Computed values

Task: estimate the DFT-r2SCAN result for theta-Al₂O₃ (at a temperature of 600 K).
Answer: κL,a 13 W m-1 K-1, lattice thermal conductivity along the b axis 22 W m-1 K-1 and κph ∥ c 15 W m-1 K-1

Q: What does AMSET without the carriers' screening of phonons (r2SCAN's bands fitted to HSE06's, with spin-orbit coupling) give for Ba2Cu2O5 in Pna21?
A: The POP share of the total hole scattering rate at room temperature (pure crystal) is 99 %, the best-to-worst-axis S²σ ratio at room temperature from AMSET, at the hole concentration that maximises the best-axis S²σ is 11.1, the (S²σ)_max for hole doping along the highest-PF axis (AMSET, T = 300 K) is 3.0 μW/(cm K²), the electrical conductivity σ computed with AMSET for 10¹⁹ cm⁻³ hole doping at room temperature is 2 S/cm and the μh (p = 10¹⁹ cm⁻³, 300 K, AMSET) is 1 cm²/Vs.

Task: estimate the DFT-r2SCAN result for Zr₆RuTe₂ in P6̄2m, #189.
Answer: spectral reflectance R(λ) at 450 nm 51 %, spectral reflectance R(λ) at 550 nm 54 %, spectral reflectance R(λ) at 633 nm 54 % and spectral reflectance R(λ) at 650 nm 54 %

Task: estimate the DFT-HSE06 result for the complex formed by a substitutional Ge impurity at the Ga site and the Ga vacancy (GeGa–VGa) in α-GaN (remark: another spin is within 0.1 eV).
Answer: net spin moment at charge +1 3 Bohr magnetons

Task: estimate the r2SCAN+rVV10 result for the YAg(111)/Cu₂CdSiTe₄(001) interface (remark: this method failed a lab check: work of separation).
Answer: work of interfacial separation 2.43 J/m^2

Task: estimate the DFT-r2SCAN result for Mn3Ni in Pmm2.
Answer: V/N 13 Å3/atom

Task: estimate the r2SCAN with spin–orbit coupling result for electrons in the conduction band of Ag₄TiSe₄ in I4̄2m, #121 (remark: The undoped crystal's own electrons and holes change the coefficient by 10 μV/K or more up to 10¹⁸ per cm³ at 900 K, and the second set's often at heavier doping and lower temperature too. Those values hang on the gap, and on giving electrons and holes the same relaxation time. r2SCAN usually makes a gap too narrow).
Answer: Seebeck coefficient α for a doping density of 1e+18/cm³ at room temperature -575 μV K⁻¹, Seebeck coefficient α for a doping density of 1e+19/cm³ at room temperature -379 μV K⁻¹, Seebeck coefficient α for a doping density of 1e+20/cm³ at room temperature -197 μV K⁻¹ and Seebeck coefficient α for a doping density of 1e+21/cm³ at room temperature -56 μV K⁻¹

Task: estimate the DFT-r2SCAN result for Ta₄C₂SbP in P6̄m2, #187.
Answer: average partial charge on tantalum by Bader partitioning 1.56 e, average partial charge on carbon by Bader partitioning -2.01 e, average partial charge on antimony by Bader partitioning -0.84 e and average partial charge on phosphorus by Bader partitioning -1.39 e

Q: What does DFT-r2SCAN give for Cs₃MnH₆ in Fm3̄m, #225?
A: The plasma frequency is 1.81 eV, the rms electron group velocity at EF is 3.36 ×10⁵ m/s, the product of electrical resistivity ρ and carrier mean free path λ is 52.3 ×10⁻¹⁶ Ω m² and the current spin polarization is 100 %.

Q: What does DFT-r2SCAN give for RbSb2 in C2/m?
A: The V/N is 39 Å3/atom.

Task: estimate the r2SCAN+U result for FeHf(SO₄)₃ in Cc, #9.
Answer: largest sphere-integrated spin magnetic moment 3.51 Bohr magnetons, mean spin splitting ⟨ΔEs⟩ of the filled bands (topmost 1 eV) 0.003 eV, avg. spin splitting (CBM to CBM + 1 eV) 0.015 eV and E(best non-AM order) − E(best AM order) 1.3 meV per magnetic atom

Task: estimate the DFT-r2SCAN result for a (101) slab of ReAlSi in P4/nmm, #129.
Answer: surface formation energy 2.7 J/m^2

Q: What does r2SCAN+U give for Sr₆FeRu₂O₁₂ in C2/m, #12?
A: The distance between the nearest ruthenium and oxygen atoms is 1.94 Å, the distance between the nearest iron and oxygen atoms is 1.99 Å and the distance between the nearest strontium and oxygen atoms is 2.42 Å.

Task: estimate the DFT-HSE06 result for a substitutional Se impurity at the N site (SeN) in a-SiNO (atomic ratio Si:N:O = 40:40:20) (site-averaged) (remark: this method failed its lab check in oxides; a learned potential made the glass).
Answer: (+/0) donor level above the valence band 3.04 eV, donor ionization energy (+/0) 1.64 eV, acceptor ionization energy (0/−) 2.39 eV, (0/−) acceptor level below the conduction band 2.30 eV, (+/−) transition level above the valence band 2.71 eV and (+/−) transition level below the conduction band 1.97 eV

Q: What does DFT-r2SCAN give for HfPdIn in P6̄2m, #189?
A: The CIELAB lightness L* is 79, the CIELAB red-green coordinate a* is -4, the b* is 5 and the C* is 6.

Task: estimate the DFT-r2SCAN result for Ba₃Au₂Al₂ in Immm, #71.
Answer: plasma frequency 2.96 eV, rms electron group velocity at EF 4.24 ×10⁵ m/s, product of electrical resistivity ρ and carrier mean free path λ 25.4 ×10⁻¹⁶ Ω m², minimum plasma frequency 2.01 eV, largest principal value of ωp 4.01 eV and ρ × λ (best axis) 15.4 ×10⁻¹⁶ Ω m²

Task: estimate the DFT-r2SCAN result for Rh₄IrPt₄ in I4/mmm, #139.
Answer: mean atoms-in-molecules (AIM) basin volume for Rh 13.4 Å³, mean atoms-in-molecules (AIM) basin volume for Ir 15.0 Å³ and mean atoms-in-molecules (AIM) basin volume for Pt 15.3 Å³

Q: What does DFT-r2SCAN give for W2Ir9Pt in P4/mmm?
A: The unscreened free-carrier plasma energy ħω_p is 5.44 eV, the unscreened plasma energy (minimum over polarisation directions) is 3.89 eV, the negative of the ratio of the real to the imaginary part of the permittivity at 633 nm is 0.11, the total solar absorptance of an opaque surface is 30 %, the VLT (10 nm film) is 8 % and the width of the energy range where the principal components of Re ε differ in sign is 0.00 eV.

Q: What does r2SCAN+rVV10 give for BeCN2 in Cm?
A: The E_above_hull is 117 meV/atom, the atomization energy per atom is 5.83 eV atom⁻¹ and the mass per unit volume is 2.30 g/cm3.

Task: estimate the r2SCAN+rVV10 result for SeS₂ in P1, #1.
Answer: % change in a per 1% change in cell volume 0.62, percent change in lattice parameter b per 1% change in volume 0.19 and % change in c per 1% change in cell volume 0.27

Q: What does r2SCAN (on a learned potential's structures, which DFT didn't relax again where its forces were small, with any size correction from that potential's own relaxations) give for MgZnSnO₄ in Imma, #74?
A: The hydrogen interstitial migration energy along the most favorable pathway is 0.228 eV.

Task: estimate the r2SCAN shifted to the HSE06 gap result for BiInTa₂O₈ in P1̄, #2.
Answer: refractive index in the long-wavelength limit 2.22, ion-clamped dielectric constant 4.93, 589 nm refractive index 2.29, long-wavelength Δn 0.066, optical anisotropy Δn (589 nm) 0.072 and Abbe value 25

Task: estimate the DFT-r2SCAN result for NiPd2Sn4 in C2/m.
Answer: width of the energy range where the principal components of Re ε differ in sign 0.00 eV and mean interband ε″ (800–2500 nm) 44

Task: estimate the HSE06+D3 result for Al₂GeTe in I4̄2d, #122.
Answer: enthalpy of formation -0.2 eV atom⁻¹